Simulation summary

Calculations on hcp Al in P63/mmc with HSE06 hybrid DFT yield a unit cell volume of 32.88 Å³ and a number of atoms in the cell of 2. Calculations on NbIr in P4/mmm with SevenNet-l3i5 (machine-learned potential) yield a conventional cell volume of 32.42 Å³, a number of atoms in the cell of 2 and a volume per atom of 16.21 Å³. Calculations on orthorhombic CuMoZr₆ in Pmmm with r2SCAN meta-GGA yield a cell volume of 164.6 Å³ and a number of formula units Z of 1. With DFT (PBE), we obtain for orthorhombic Cl₅IK₂PbSn in Pmmm a cell volume (Z = 1) of 387.3 Å³ and a volume per atom of 38.73 Å³. Calculations on orthorhombic AsKNa₂ in Pmmn with HSE03 yield a unit cell volume of 240.7 Å³, a number of atoms in the cell of 8 and a volume per atom of 30.09 Å³. Calculations on tetragonal AsBiCa₂ in P4/mmm with PET-OMat-S (machine-learned potential) yield a unit cell volume of 110.8 Å³, a number of formula units Z of 1 and a volume per atom of 27.71 Å³. With r2SCAN meta-GGA, we obtain for cubic Pb₃Se₄Zn in Pm3̄m a volume of the conventional unit cell of 217.4 Å³ and a number of formula units Z of 1. Calculations on cubic F₃Mg₃N in Pm3̄m with PET-OMAD-S (machine-learned potential) yield a unit cell volume (7 atoms) of 75.04 Å³. With DFT (PBEsol), we obtain for cubic FeMg₄Nb₄Ni₄Ru₃ in P4̄3m a cell volume V of 226.3 Å³ and a number of atoms in the cell of 16. Calculations on kesterite-type Cu₂GeS₄Zn with r2SCAN+rVV10 yield a cell volume V (Z = 2) of 293.0 Å³ and a volume per atom of 18.31 Å³. Calculations on rhombohedral NbTa₂W₄ in R3̄m with HSE12s yield a unit-cell volume (hexagonal axes, 21 atoms) of 346.9 Å³. With r2SCAN meta-GGA, we obtain for monoclinic Ga₂S₅Zn₂ in C2 a cell volume (18 atoms) of 374.8 Å³. Calculations on orthorhombic AsSmTe in Pnma with SevenNet-l3i5 (machine-learned potential) yield a cell volume V (12 atoms) of 320.5 Å³ and a volume per atom of 26.70 Å³. Calculations on orthorhombic As₃BiNa₄Rb₈ in Imm2 with r2SCAN meta-GGA yield a unit-cell volume (32 atoms) of 1210 Å³. With r2SCAN+rVV10, we obtain for trigonal K₂O₃S in P3̄m1 a conventional cell volume (Z = 2) of 207.6 Å³. Calculations on triclinic As₈O₄₈Pr₂₃Tl in P1 with r2SCAN meta-GGA yield a cell volume V of 1277 Å³ and a number of formula units Z of 1. Calculations on Na2AlGaF8 in Amm2 with PET-MAD-S 1.6 (machine-learned potential) yield a unit-cell volume of 296.7 Å³ and a number of formula units Z of 2. Calculations on orthorhombic AcCe₂S₈U in Pmmm with r2SCAN meta-GGA yield a cell volume V of 292.3 Å³ and a number of atoms in the cell of 12. With PET-OMat-S (machine-learned potential), we obtain for hexagonal AlC₂TaW₂ in P6₃/mmc a unit cell volume of 152.9 Å³ and a number of atoms in the cell of 12. With DFT (PBE), we obtain for tetragonal Ba₃Cl₂In₂O₅ in I4/mmm a unit cell volume of 468.5 Å³, a number of atoms in the cell of 24 and a volume per atom of 19.52 Å³. With r2SCAN meta-GGA, we obtain for Pd6BeZn2Tl in P4/nmm a unit cell volume (Z = 2) of 288.0 Å³. Calculations on orthorhombic HfN₄Zr₃ in Cmmm with DFT (PBEsol) yield a volume of the unit cell of 187.1 Å³, a number of formula units Z of 2 and a volume per atom of 11.69 Å³. Calculations on orthorhombic Ga₃PdSr₂ in Pmm2 with PET-OMAD-S (machine-learned potential) yield a unit cell volume (6 atoms) of 146.8 Å³. Calculations on tetragonal LaOSn in P4/nmm with r2SCAN meta-GGA yield a volume of the unit cell of 140.7 Å³ and a number of atoms in the cell of 6.